Calculated properties

DFT (PBEsol) gives Pd5AuPt2 (I4/mmm, #139) a unit cell volume (Z = 2) of 238.5 Å³.
MACE-MPA-0 (machine-learned potential) gives Ti2LaNaO6 (Cmmm, #65) a volume of the conventional unit cell of 237.3 Å³ and a number of atoms in the cell of 20.
r2SCAN meta-GGA gives PbNiY (P6_3/mmc, #194) a cell volume (6 atoms) of 127.8 Å³.
DFT (PBEsol) predicts that GaCrInF6 (C2, #5) has a unit cell volume of 296.3 Å³ and a number of formula units Z of 2.
r2SCAN+SOC gives RhIrW2 (Pmm2, #25) a unit cell volume of 59.05 Å³ and a number of atoms in the cell of 4.
DFT (PBE) gives TiO2 (Pnma) a cell volume V (Z = 4) of 203.5 Å³.
r2SCAN meta-GGA predicts that PtRh2La (R-3m, #166) has a unit cell volume (hexagonal axes) of 664.2 Å³, a number of formula units Z of 9 and a volume per atom of 18.45 Å³.
DFT (PBEsol) predicts that TaIr5Zn2 (I4/mmm) has a unit cell volume of 225.3 Å³ and a number of atoms in the cell of 16.
DFT (PBE) predicts that HfPtSn (F-43m) has a volume of the unit cell (Z = 4) of 260.6 Å³.
r2SCAN meta-GGA predicts that CrAu8 (I4/mmm) has a conventional cell volume of 312.2 Å³, a number of atoms in the cell of 18 and a volume per atom of 17.34 Å³.
r2SCAN meta-GGA gives Al2Gd (Fd-3m, #227) a unit cell volume (Z = 8) of 489.8 Å³.
DFT (PBEsol) gives V2Zr2GeSi (P4mm, #99) a unit cell volume of 97.19 Å³ and a number of formula units Z of 1.
HSE06 hybrid DFT predicts that beta-PdBi2 has a conventional cell volume (6 atoms) of 148.1 Å³.
HSE06 hybrid DFT gives PdPtRuTa (Pmmm, #47) a unit cell volume (Z = 1) of 59.40 Å³.
r2SCAN meta-GGA gives LaCoC (P21/c) a conventional cell volume (12 atoms) of 187.0 Å³ and a volume per atom of 15.58 Å³.
MS2 gives fcc Pt a volume of the unit cell of 59.73 Å³ and a number of atoms in the cell of 4.